Simulation summary

Within r2SCAN with HSE06 band edges, substitutional Se on the P site in Cu4SiP8 (space group I4_1/a, tetragonal) (site 16f at 0.09 0.14 0.37) is found to have a unpaired electrons (charge +1) of 0.00, a unpaired electrons (charge 0) of 1 and a unpaired electrons (charge -1) of 0.00.
V on Bi's site in CaBi6V4O20 (space group P-1) (site 2i at 0.2 0.71 0.67) was studied in r2SCAN with HSE06 band edges, where its unpaired electrons (charge +2) equals 0.00, its unpaired electrons (charge +1) equals 1, its unpaired electrons (charge 0) equals 2, its unpaired electrons (charge -1) equals 3 and its unpaired electrons (charge -2) equals 4.